{"compound": "Mg2NbRh3", "space_group": "P4/mmm", "method": "r2SCAN", "abs(CQ) for Nb [MHz]": 37.8, "frequency of the uppermost Nb NQR line [MHz]": 6.31}
{"compound": "NbVMn₄", "space_group": "F4̄3m, no. 216", "method": "r2SCAN", "abs(CQ) for V [MHz]": 0.897, "frequency of the uppermost V NQR line [MHz]": 0.192, "main component Vzz of the EFG tensor at Mn [×10²¹ V/m²]": -1.95, "η of the EFG at Mn": 0.36, "abs(CQ) for Mn [MHz]": 15.5, "frequency of the uppermost Mn NQR line [MHz]": 4.55}